DFT results

Ba$_{3}$Se$_{2}$S (Immm), at 300 K
functional: r²SCAN+rVV10
frequency below which heat is carried in 100 nm grains (50%): 58 cm-1
frequency below which heat is carried in 100 nm grains (90%): 99 cm-1

ordered ZnSnSb$_{1.5}$P$_{0.5}$ (C2), at 600 K
functional: r²SCAN+rVV10
frequency below which heat is carried in 100 nm grains (50%): 45 cm-1
frequency below which heat is carried in 100 nm grains (90%): 97 cm-1

trirutile-type Li$_{2}$GeF$_{6}$, at 300 K
functional: r²SCAN
frequency below which heat is carried in 100 nm grains (50%): 86 cm-1
frequency below which heat is carried in 100 nm grains (90%): 254 cm-1

Zn$_{2}$NI (Pnma), at 300 K
functional: r²SCAN
frequency below which heat is carried in 100 nm grains (50%): 207 cm-1
frequency below which heat is carried in 100 nm grains (90%): 301 cm-1

low-temperature monoclinic BaBiO$_{3}$ (P2$_{1}$/c), at 300 K
functional: r²SCAN
frequency below which heat is carried in 100 nm grains (50%): 94 cm-1
frequency below which heat is carried in 100 nm grains (90%): 399 cm-1

Sr$_{5}$Ag$_{2}$O$_{8}$ (I4/mmm), at 300 K
functional: r²SCAN
frequency below which heat is carried in 100 nm grains (50%): 82 cm-1
frequency below which heat is carried in 100 nm grains (90%): 386 cm-1

InGaAl2O6 (C2/c), at 600 K
functional: r²SCAN
frequency below which heat is carried in 100 nm grains (50%): 86 cm-1
frequency below which heat is carried in 100 nm grains (90%): 423 cm-1

NdS2 (P21/c), at 600 K
functional: r²SCAN
frequency below which heat is carried in 100 nm grains (50%): 63 cm-1
frequency below which heat is carried in 100 nm grains (90%): 145 cm-1

double perovskite Sr$_{2}$InSbO$_{6}$, at 600 K
functional: r²SCAN
frequency below which heat is carried in 100 nm grains (50%): 72 cm-1
frequency below which heat is carried in 100 nm grains (90%): 549 cm-1

BaGd$_{2}$Te$_{4}$ (Pnma), at 300 K
functional: r²SCAN+rVV10
frequency below which heat is carried in 100 nm grains (50%): 38 cm-1
frequency below which heat is carried in 100 nm grains (90%): 90 cm-1

InGeSbO$_{6}$ (P4$_{2}$nm), at 600 K
functional: r²SCAN
frequency below which heat is carried in 100 nm grains (50%): 111 cm-1
frequency below which heat is carried in 100 nm grains (90%): 254 cm-1

CuGa$_{5}$Se$_{8}$ (P$\bar{4}$2m), at 600 K
functional: r²SCAN
frequency below which heat is carried in 100 nm grains (50%): 46 cm-1
frequency below which heat is carried in 100 nm grains (90%): 89 cm-1